First-principles data

crystal & space group & method & constant-volume heat capacity at 298 K (r2SCAN, harmonic approximation) [J/(mol K)] \\
\hline
orthorhombic B1 O1 Ti3 & Cmcm, orthorhombic & r2SCAN, harmonic, at constant volume & 98.0 \\
Ti4AgIn & Cmmm & r2SCAN, harmonic, at constant volume & 139.2 \\